CuScSe2 in Pnma
functional: DFT-r2SCAN
modulus of the scandium nuclear quadrupole coupling e²Qq/h: 2.09 MHz
max. NQR freq. (Sc): 0.437 MHz